Computed values

We ran DFT-r2SCAN on La3ONSe2 in C2/m and found that its elastic tensor component C11 is 120 GPa, its elastic tensor component C12 is 38.4 GPa, its elastic tensor component C13 is 34.2 GPa, its elastic tensor component C22 is 127 GPa, its elastic tensor component C23 is 50.6 GPa and its elastic tensor component C33 is 98.4 GPa.

We ran DFT-r2SCAN on BaCaSi in Pnma and found that its √⟨u²⟩ per Cartesian component for Ba at 0 K is 0.045 Å, its √⟨u²⟩ per Cartesian component for Ca at 0 K is 0.055 Å and its √⟨u²⟩ per Cartesian component for Si at 0 K is 0.060 Å.